{"formula": "Y2PtAu", "sg": "Amm2", "xc": "PET-OMAD-S (machine-learned potential)", "unit cell volume (8 atoms) [Å³]": 177.8}
{"formula": "lutetium oxysulfide (Lu2O2S)", "sg": "P-3m1, No. 164", "xc": "AM05", "unit cell volume [Å³]": 73.50, "number of formula units Z": 1}
{"formula": "Sc2Lu2N2S3", "sg": "C2/m, No. 12", "xc": "DFT-HSE06", "unit cell volume [Å³]": 336.4, "number of atoms in the cell": 18}
{"formula": "Cu2CaSrP2", "sg": "P-3m1, No. 164", "xc": "r2SCAN+rVV10", "unit cell volume [Å³]": 115.4, "number of formula units Z": 1, "volume per atom [Å³]": 19.24}
{"formula": "Pb2HfZrO6", "sg": "I4mm", "xc": "PET-OMat-S (machine-learned potential)", "unit cell volume [Å³]": 294.6, "number of formula units Z": 2, "volume per atom [Å³]": 14.73}
{"formula": "In2MgLi", "sg": "F-43m, No. 216", "xc": "optB88-vdW", "unit cell volume (Z = 4) [Å³]": 375.6}
{"formula": "BiInTe", "sg": "P-3m1", "xc": "r2SCAN+rVV10", "unit cell volume (Z = 2) [Å³]": 219.5, "volume per atom [Å³]": 36.59}
{"formula": "Ga8Cu3Pd2", "sg": "Cmmm, No. 65", "xc": "DFT-r2SCAN", "unit cell volume [Å³]": 409.4, "number of atoms in the cell": 26}
{"formula": "BaZrAs2O8", "sg": "P-3", "xc": "DFT-PBEsol", "unit cell volume [Å³]": 188.6, "number of formula units Z": 1}
{"formula": "RhBaSbF", "sg": "P4/nmm, No. 129", "xc": "DFT-r2SCAN", "unit cell volume (Z = 2) [Å³]": 183.5, "volume per atom [Å³]": 22.94}
{"formula": "inverse perovskite SnCa3O", "xc": "DFT-PBEsol", "unit cell volume (5 atoms) [Å³]": 109.2}
{"formula": "NiBa2P2", "sg": "I4/mmm, No. 139", "xc": "DFT-r2SCAN", "unit cell volume (10 atoms) [Å³]": 319.5}
{"formula": "fluorite titania", "xc": "GFN1-xTB (tight binding)", "unit cell volume [Å³]": 108.6, "number of formula units Z": 4}
{"formula": "TaSiC2", "sg": "P63mc, No. 186", "xc": "DFT-PBEsol", "unit cell volume [Å³]": 97.16, "number of atoms in the cell": 8}
{"formula": "C14H14Br2O2Se", "sg": "P-1, No. 2", "xc": "r2SCAN+rVV10", "unit cell volume (66 atoms) [Å³]": 730.6}
{"formula": "SnCu2PAs", "sg": "P4mm, No. 99", "xc": "PET-OMat-S (machine-learned potential)", "unit cell volume (5 atoms) [Å³]": 99.91}
{"formula": "CrNb5", "sg": "Cmmm, No. 65", "xc": "DFT-r2SCAN", "unit cell volume (12 atoms) [Å³]": 203.5}
{"formula": "niobium phosphide (NbP)", "sg": "I41md, No. 109", "xc": "DFT-PBEsol", "unit cell volume (Z = 4) [Å³]": 124.3}
{"formula": "NaCs2SbO4", "sg": "I-4, No. 82", "xc": "DFT-PBEsol", "unit cell volume (Z = 2) [Å³]": 342.6, "volume per atom [Å³]": 21.41}
{"formula": "ThPdBaTe3", "sg": "Cmcm, No. 63", "xc": "r2SCAN+rVV10", "unit cell volume [Å³]": 762.7, "number of atoms in the cell": 24, "volume per atom [Å³]": 31.78}
{"formula": "BaSiTe3", "sg": "P-1, No. 2", "xc": "MS-PBEl", "unit cell volume [Å³]": 401.1, "number of formula units Z": 2, "volume per atom [Å³]": 40.11}
{"formula": "Au2Ni4Ge7", "sg": "C2/m, No. 12", "xc": "DFT-r2SCAN", "unit cell volume (Z = 2) [Å³]": 405.6}
{"formula": "LaSnBi2", "sg": "C2/m", "xc": "DFT-r2SCAN", "unit cell volume [Å³]": 242.0, "number of atoms in the cell": 8}
{"formula": "PbZr2O2", "sg": "I4/mmm, No. 139", "xc": "optB88-vdW", "unit cell volume [Å³]": 165.1, "number of formula units Z": 2, "volume per atom [Å³]": 16.51}
{"formula": "TeOF2", "sg": "P1, No. 1", "xc": "HSE06+D3(BJ)", "unit cell volume [Å³]": 63.62, "number of atoms in the cell": 4, "volume per atom [Å³]": 15.91}
{"formula": "ScSb3Se4TeS", "sg": "Pm", "xc": "rev-vdW-DF2", "unit cell volume [Å³]": 272.3, "number of atoms in the cell": 10}
{"formula": "Cr2NBr", "sg": "P3m1, No. 156", "xc": "DFT-PBE", "remark": "doubtful", "unit cell volume [Å³]": 57.92, "number of formula units Z": 1}
{"formula": "Ga2Pt4Sr", "sg": "P42/mnm, No. 136", "xc": "DFT-PBEsol", "unit cell volume [Å³]": 243.6, "number of formula units Z": 2, "volume per atom [Å³]": 17.40}
{"formula": "ZrGeTe", "sg": "P4/nmm, No. 129", "xc": "r2SCAN+rVV10", "unit cell volume [Å³]": 137.0, "number of atoms in the cell": 6}
{"formula": "SnRa2K4As4", "sg": "Cmc21, No. 36", "xc": "r2SCAN+rVV10", "unit cell volume [Å³]": 1579, "number of atoms in the cell": 44}
{"formula": "Mg2TeO5", "sg": "Cmcm, No. 63", "xc": "rMS-RPBEl", "unit cell volume [Å³]": 405.5, "number of atoms in the cell": 32}
{"formula": "Cd4Zn4Se7Te", "sg": "P3m1", "xc": "MACE-MPA-0+D3(BJ) (machine-learned potential)", "unit cell volume [Å³]": 422.6, "number of formula units Z": 1}